Compound & Space group & System & Method & Remark & Result \\
\hline
ScMgNi & Cmcm & - & r2SCAN & - & dip position in the reflection spectrum 400 nm; reflectivity at the dip wavelength 49 % \\
Rh9IrZn2 & P4/mmm & - & r2SCAN & - & D(E$_F$) 1.03 per eV per atom \\
SiB4O8 & C2 & - & Slack's formula on r2SCAN's elastic constants & - & lattice thermal conductivity estimated with the Slack equation at room temperature 45.4 W/m-K \\
monoclinic Ni$_3$Ca$_4$C$_5$ & C2/m, no. 12 & - & HSE06 + SOC & - & S$_{undoped}$(600 K) -7 μV/K; S$_{undoped}$(900 K) -16 μV/K \\
monoclinic CuAsO$_4$ & C2/m, no. 12 & Cl on the O site, 4i site at (0.15, 0, 0.59), in equilibrium with the host's decomposition products & r2SCAN+rVV10 with HSE06 band edges & further charges may be stable & formation energy at the VBM for charge state +1 0.99 eV \\
tetragonal V$_7$Si & I4/mmm, no. 139 & - & r2SCAN & - & reflectivity (450 nm) 51 %; reflectivity (550 nm) 49 %; reflectivity (633 nm) 49 %; reflectivity (650 nm) 49 % \\
monoclinic TaCl$_4$ & C2/m, no. 12 & - & HSE06 & - & calculated minimum direct energy gap 2.29 eV \\
triclinic ReGe$_{11}$N$_{12}$O$_6$ & P1, no. 1 & - & r2SCAN+rVV10 & - & highest spin magnetic moment among all atomic sites 0.439 μB \\
rhombohedral NbRuSrBaO$_6$ & R$\bar{3}$m, no. 166 & periodic 2/2 multilayer & r2SCAN & - & calculated band-gap energy 0.0 eV \\
Ca2Au3Ga4Al & P-4m2 & neutral Ca vacancy, 30-atom cell, from the pure elements & BEEF-vdW & doubtful: it includes the strain energy of another functional's geometry & E$_f$ 2.7 eV \\
BiInSe2 & R3m & - & r2SCAN+rVV10 and r2SCAN & - & frequency ω of the strongest infrared-active mode 77 cm^-1; infrared intensity I$_{IR}$ of the strongest IR-active phonon 1328 km/mol; ΣI_IR 1947 km/mol; ω$_{LO}$,max 165 cm^-1 \\
tetragonal NiFe$_2$Ta & P4/mmm, no. 123 & - & r2SCAN & - & magnetization 0.67 T; degree of spin polarisation at the Fermi energy -92 % \\